{"compound": "PtIn2–Ge (100) interface", "method": "r2SCAN meta-GGA", "interfacial energy σ [J m⁻²]": 0.81}
{"compound": "PdGa5–Si (100) interface", "method": "r2SCAN meta-GGA", "interfacial energy σ [J m⁻²]": 0.65}
{"compound": "Al on β-Ga2O3(-201)", "method": "r2SCAN meta-GGA", "interfacial energy σ [J m⁻²]": -3.54}
{"compound": "Sr on Ga2AsSb(001)", "method": "r2SCAN meta-GGA", "interfacial energy σ [J m⁻²]": -2.66}